formula  space group  case  functional  remark  Sommerfeld constant [mJ/(mol K²)]
Co$_{5}$Si$_{3}$  Cmmm  on the lattice of Co5Ge3  PBEsol+DMFT  -  25.568
BaVNiP2  I-4m2  +0.8% biaxial strain in the (110) plane  PBEsol+DMFT  -  29.135
Cr$_{2}$MoSe$_{4}$Te$_{2}$  P3m1  at 4.5 GPa  PBEsol+DMFT  not the ground state  8.253
NbSi  Cmcm  -  PBEsol+DMFT  -  2.986
FeSnPb  Ima2  on the lattice of RuSnPb  PBEsol+DMFT  -  54.66
Pd$_{2}$AuSi$_{4}$  R$\bar{3}$m  (11$\bar{2}$0) surface, 9.7 Å film  PBEsol+DMFT  -  5.929
FeTi$_{2}$Si$_{2}$  P4/mbm  +1% biaxial strain in the (100) plane  PBEsol+DMFT  -  17.575
YReFe$_{4}$  F$\bar{4}$3m  -  PBEsol+DMFT  -  103.20
RuNi$_{4}$  Immm  -  PBEsol+DMFT  -  27.015
ordered Mn$_{2}$Ga$_{0.5}$Al$_{0.5}$  Cmmm  -  PBEsol+DMFT  -  11.481
HfZrNi2Si4  P4mm  -  PBEsol+DMFT  -  10.720
TiSi  P2$_{1}$/m  -  PBEsol+DMFT  -  1.868
CoCuAl$_{4}$  R$\bar{3}$m  -  PBEsol+DMFT  -  7.236
NbCo$_{4}$Pt  F$\bar{4}$3m  -  PBEsol+DMFT  -  69.96
Co4AlIn2Ge  Pmmm  -  PBEsol+DMFT  -  47.752
RuCoSi  P4/nmm  -  PBEsol+DMFT  -  13.923
CrBO4  I-4  -  PBEsol+DMFT  -  46.614
Sc$_{2}$TiMnSi$_{2}$  P$\bar{4}$m2  (001) surface, 7.0 Å film  PBEsol+DMFT  -  37.080
Pd$_{4}$PtSe  C2/m  -  PBEsol+DMFT  -  10.752
La$_{2}$Ru$_{2}$Al$_{2}$C  C2/m  -  PBEsol+DMFT  -  9.331
L12 TiPt3  Pm-3m  at 8 GPa  PBEsol+DMFT  -  2.984
CaRu$_{2}$SiP  I4mm  -  PBEsol+DMFT  -  7.195
TiW  Cmme  -  PBEsol+DMFT  -  6.946
ordered VS$_{0.5}$Se$_{0.5}$Te  R3m  -  PBEsol+DMFT  -  23.910
RhIn$_{2}$  P4/mmm  -  PBEsol+DMFT  -  3.552
TaMoSi3C5  R3m  -  PBEsol+DMFT  -  10.85
VCr$_{5}$  Cmmm  (010) surface, 12.0 Å film  PBEsol+DMFT  -  15.246
MoCoGe  Pnma  -  PBEsol+DMFT  -  7.020
CaNiRuGe$_{2}$  I$\bar{4}$m2  -  PBEsol+DMFT  -  4.720
HfNb$_{2}$AlC$_{4}$  Pmmm  -  PBEsol+DMFT  -  4.592
Co$_{5}$As  Cmmm  -  PBEsol+DMFT  -  62.52
LuNi$_{2}$Si$_{2}$  I4/mmm  -  PBEsol+DMFT  -  8.095